Zn$_2$TeSe in P-4m2 by DFT (PBEsol) → volume of the unit cell (4 atoms) 100.3 Å³, volume per atom 25.06 Å³
TaW$_5$Mo$_2$ in Pbam by DFT (r2SCAN) → unit cell volume (16 atoms) 256.8 Å³
Ca$_3$ZnAl in Cmcm by vdW-DF-cx → unit cell volume (20 atoms) 587.0 Å³
MnPtNi$_2$ in P4/mmm by DFT (PBEsol) → unit-cell volume (4 atoms) 48.36 Å³, volume per atom 12.09 Å³
CrSb3O6 in R3m by r²SCAN+U → cell volume (hexagonal axes) 561.0 Å³, number of atoms in the cell 30
LiTh4Sb2Te3 in R-3m by r²SCAN+rVV10 → cell volume V (hexagonal axes) 932.1 Å³, number of atoms in the cell 30
BaVAs2O8 in C2/m by CHGNet 0.3.0 (machine-learned potential) → volume of the unit cell (Z = 2) 364.0 Å³, volume per atom 15.17 Å³
Ho$_3$AlC$_3$ in Pmma by r²SCAN+D4 → unit cell volume 242.5 Å³, number of formula units Z 2
GeSi$_5$N$_8$ in R-3m by DFT (PBEsol) → conventional cell volume (hexagonal axes) 360.1 Å³, number of formula units Z 3
ZrTi$_2$Si$_2$ in P4/mbm by PET-OMAD-S (machine-learned potential) → unit cell volume (10 atoms) 159.4 Å³
beta-FeB in Pnma by DFT (PBEsol) → unit cell volume (Z = 4) 63.73 Å³, volume per atom 7.967 Å³
Ti4C3O in Cmmm by DFT (PBEsol) → unit-cell volume (16 atoms) 156.7 Å³
HfNb2Sn in P21/m by PET-OMat-S (machine-learned potential) → unit-cell volume (8 atoms) 163.7 Å³
cubic perovskite RbPbI$_3$ by DFT (r2SCAN) → volume of the unit cell 254.3 Å³, number of formula units Z 1
MoSbO$_5$ in P-1 by HSE06+D3 → unit cell volume 519.1 Å³, number of atoms in the cell 42
Mn4FeGe in Cmmm by DFT (PBEsol) (remark: doubtful) → cell volume 132.7 Å³, number of formula units Z 2